DFT results

Compound; Space group; Method; Cell volume V (hexagonal axes) [Å³]; Number of formula units Z
Mn3TeS8; R-3m; r2SCAN+rVV10; 717.8; 3